First-principles data

monoclinic Ca₂GaSi [P2₁/m] was studied in DFT (r2SCAN), where its unscreened Drude ħω_p equals 2.60 eV, its lowest principal unscreened plasma frequency equals 1.72 eV, its first (lowest) plasmon energy equals 13.03 eV, its solar absorptance of an opaque sample equals 58 %, its T_vis of a 10 nm film equals 30 % and its hyperbolic bandwidth equals 0.11 eV.

Within DFT (r2SCAN), tetragonal Ba₂Bi₂O₅ [P4/mmm] is found to have a mean Bader basin volume V_Bader of Ba of 24.5 Å^3, a mean Bader basin volume V_Bader of Bi of 18.5 Å^3 and a mean Bader basin volume V_Bader of O of 15.3 Å^3.

rhombohedral Sr₂CaGa₂ [R-3m] was studied in DFT (r2SCAN), where its electric field gradient V_zz at Sr equals 0.05 ×10²¹ V/m², its asymmetry parameter η of the Sr EFG tensor equals 0.00, its unsigned quadrupole coupling constant (QCC) of Sr equals 0.338 MHz, its highest pure quadrupole resonance frequency of strontium equals 0.056 MHz, its electric field gradient V_zz at Ca equals 0.08 ×10²¹ V/m² and its asymmetry parameter η of the Ca EFG tensor equals 0.00.

Within r²SCAN+D3(BJ)-ATM, hexagonal CaSiTeO₆ [P-6c2] is found to have a lowest zone-center optical phonon frequency (negative if imaginary) of 64.24 1/cm, an average high-frequency dielectric constant of 3.200, a directionally averaged long-wavelength refractive index of 1.789 and a signed birefringence (n_ε − n_ω) of -0.147.

Within r²SCAN+rVV10, tetragonal C₆H₁₀AuCl [P4₁] is found to have a mean atoms-in-molecules (AIM) charge on Au of 0.32 e, a mean atoms-in-molecules (AIM) charge on C of -0.03 e, a mean atoms-in-molecules (AIM) charge on H of 0.04 e and a mean atoms-in-molecules (AIM) charge on Cl of -0.53 e.

orthorhombic Sr₂InSbS₅ [Cmc2₁] was studied in r²SCAN and r²SCAN+rVV10, where its refractive index n_a (E ∥ a) equals 2.775, its n_b equals 2.484 and its refractive index for polarisation parallel to the c-axis equals 2.515.

Within DFT (r2SCAN), rhombohedral Zr₇NbCoPd₈Pb₈ [R3m] (remark: the magnetic order is undecided) is found to have a magnetic moment of 0.08 μ_B/atom.

Within DFT (PBEsol), the monoclinic FeNi₄Al(100) surface [C2/m] (film 7.6 angstroms in thickness) is found to have a DOS within ~0.2 eV of E_F of 0.967 states/eV per atom, a spin polarisation near the Fermi level of -39.33 % and a largest local magnetic moment (spin contribution) of 2.558 Bohr magnetons.

Within DFT (r2SCAN), monoclinic Nb₄C₂SeSTe₂ [Cm] (+1.5% equibiaxial strain in (100), other strain components zero) is found to have a DOS within ~0.2 eV of E_F of 0.182 states/eV per atom.

orthorhombic YCoSn₂ [Cmcm] was studied in DFT (r2SCAN), where its g(E_F) equals 0.40 per eV per atom.

tetragonal Sr₂CaLaIr [P4/mmm] was studied in DFT (r2SCAN), where its unsigned quadrupole coupling constant (QCC) of Ca equals 0.640 MHz, its highest pure quadrupole resonance frequency of calcium equals 0.137 MHz and its asymmetry parameter η of the La EFG tensor equals 0.00.

Within r²SCAN+U, ZnCrF5 [P21/c] is found to have an electron effective mass of 2.40 m_0.

Within r²SCAN + SOC, holes in InMo3Se3 [P63/m] (remark: The undoped crystal's own electrons and holes change the coefficient by 10 μV/K or more up to 10²⁰ per cm³ at 300 K, up to 10²⁰ at 600 K and up to 10²⁰ at 900 K, and the second set's often at heavier doping and lower temperature too. Those values, of which some even have their sign reversed, hang on the overlap, and on giving electrons and holes the same relaxation time. r2SCAN can close a real gap. HSE06 gives these bands no gap) is found to have a Seebeck coefficient (1e+20 cm⁻³ doping, 300 K) of 12 μV K⁻¹ and a Seebeck coefficient (1e+21 cm⁻³ doping, 300 K) of -11 μV K⁻¹.

Within r²SCAN+rVV10 with HSE06 band edges, a Co atom occupying an In lattice site (CoIn) in orthorhombic InAl₄Sb₅ [Imm2] is found to have a number of unpaired electrons (q = 0) of 2, a number of unpaired electrons (q = -1) of 3 and a number of unpaired electrons (q = -2) of 2.

monoclinic Y₆CO₃N₂ [C2/m] was studied in DFT (r2SCAN), where its atomic volume equals 14.5 Å³ per atom.

Within r²SCAN+U, monoclinic CuTeF₆ [Cc] is found to have a largest sphere-integrated spin magnetic moment of 0.77 Bohr magnetons, an average spin splitting within 1 eV below the valence band maximum of 0.067 eV, an average spin splitting in the lowest 1 eV of unoccupied states of 0.040 eV and an energy difference E_non-AM − E_AM between the most stable non-altermagnetic and altermagnetic orders of 0.0 meV per magnetic atom.

Within r²SCAN+rVV10, monoclinic NiAgZn₄ [C2/m] is found to have a DOS within ~0.2 eV of E_F of 0.290 states/eV per atom.

Within DFT (r2SCAN), glassy GeO₂-TiO₂-SiO₂-Ta₂O₅ (29.3 mol% TiO₂, 26.1 mol% SiO₂ and 8.7 mol% Ta₂O₅, balance GeO₂) (remark: a learned potential made the glass) is found to have a static dielectric constant of 8.083.

Within DFT (r2SCAN), Ba5Ta4O15 [P-3m1] is found to have an E above hull of 0.0 meV atom⁻¹, a cohesive energy of 6.84 eV/atom, a D_calc of 7.94 g/cm3 and a DFT+SOC formation energy of -3.312 eV/atom.

Within DFT (r2SCAN), cubic HfCoIrGa [F-43m] is found to have an unscreened Drude ħω_p of 3.48 eV, a first (lowest) plasmon energy of 16.33 eV, a solar absorptance of an opaque sample of 54 %, a T_vis of a 10 nm film of 30 % and an average imaginary part of the interband relative permittivity (800–2500 nm) of 19.

Electron carriers in matlockite PbClF was studied in r²SCAN + SOC, where its maximum PF/τ at 300 K with a Seebeck coefficient of at least 100 μV/K in magnitude equals 3.1 ×10¹⁰ W/(m K² s) and its maximum PF/τ at 600 K with a Seebeck coefficient of at least 100 μV/K in magnitude equals 27 ×10¹⁰ W/(m K² s).

the monoclinic LaCuTe₂(001) surface [P2/m] was studied in r²SCAN+rVV10, where its VBM depth below vacuum equals 5.30 eV.

The 155Gd nuclear gamma resonance (NGR) spectrum of trigonal GdHBrCl [P-3m1] was studied in r²SCAN+rVV10, where its Gd isomer shift relative to the SmPd₃ source equals 0.60 mm/s, its Mössbauer quadrupole coupling of gadolinium equals 4.96 mm/s, its electric field gradient V_zz at Gd equals 11.3 ×10²¹ V/m² and its asymmetry parameter η of the Gd EFG tensor equals 0.00.

Within DFT (PBEsol), tetragonal WMoO₆ [P4/nmm] is found to have a formation energy per atom of -2.10 eV/atom.

Within DFT (r2SCAN), tetragonal Mg₅NiPt₄ [P4/mmm] is found to have a mean Bader basin volume V_Bader of Mg of 5.1 Å^3, a mean Bader basin volume V_Bader of Ni of 21.9 Å^3 and a mean Bader basin volume V_Bader of Pt of 25.8 Å^3.

monoclinic C₃H₈NO₆PZn [P2₁/c] was studied in r²SCAN+rVV10, where its energy offset between the first and second valence bands equals 0.00 eV.

Within hybrid DFT (HSE06), the Zn-Be pair (ZnIn–BeIn) in zinc blende InP [F-43m] (remark: the host may rearrange around Be_In–Zn_In(0)) is found to have a total spin moment for q = 0 of 0 Bohr magnetons.

Ba2AlSn2 [C2/m] was studied in DFT (r2SCAN), where its Ba 5p orbital occupancy per atom equals 6.0, its Ba 5p-band center vs. E_F (occupied states) equals -14.08 eV, its Al 3p orbital occupancy per atom equals 2.5, its Al 3p-band center vs. E_F (occupied states) equals -2.89 eV, its Sn 5s orbital occupancy per atom equals 1.5 and its Sn 5s-band center vs. E_F (occupied states) equals -7.31 eV.

double perovskite NaLa₂TaO₆ (uniaxial strain ∥ [100]: +3%) was studied in DFT (r2SCAN) (remark: without LO-TO splitting), where its highest Γ-point phonon frequency equals 733 1/cm.

triclinic Ca₂ZrMoO₆ [P-1] was studied in r²SCAN+U shifted to the HSE06 gap, where its principal refractive index at 589 nm (axis inclined 49° to c) equals 2.22, its index of refraction at 589 nm along a principal axis tilted 11° from a equals 2.30 and its RI at 589 nm (vibration direction 15° from b) equals 2.31.

Interstitial Th (Thᵢ) in tetragonal ThNBr [P4/nmm] (at the defect's most favorable μ limit) was studied in r²SCAN+rVV10 with HSE06 band edges, where its defect formation energy at mid-gap equals 5.54 eV.

rhombohedral BeGaAsTe [R3m] was studied in r²SCAN+rVV10, where its atomic volume equals 22.5 Å³ per atom.